Calculated properties

When Ga5Pt4Y2 (Fmmm) is calculated with DFT-r2SCAN, the mean Bader charge (Y) is 1.81 e, the mean Bader charge (Pt) is -1.25 e and the mean Bader charge (Ga) is 0.27 e.